{"compound": "Ru5InSi4", "space_group": "No. 123", "method": "r2SCAN", "colour CIELAB (L*)": 72, "colour CIELAB (a*)": 0.00, "colour CIELAB (b*)": 3, "colour CIELAB (C*)": 3}
{"compound": "Zr4Rh3Cu", "space_group": "No. 47", "method": "r2SCAN", "colour CIELAB (L*)": 76, "colour CIELAB (a*)": 7, "colour CIELAB (b*)": 20, "colour CIELAB (C*)": 21}
{"compound": "YRh3Si2", "space_group": "No. 191", "method": "r2SCAN", "colour CIELAB (L*)": 84, "colour CIELAB (a*)": -7, "colour CIELAB (b*)": 21, "colour CIELAB (C*)": 22}
{"compound": "Zr5Ga2Si2", "space_group": "No. 64", "method": "r2SCAN", "colour CIELAB (L*)": 76, "colour CIELAB (a*)": 0.00, "colour CIELAB (b*)": 2, "colour CIELAB (C*)": 2}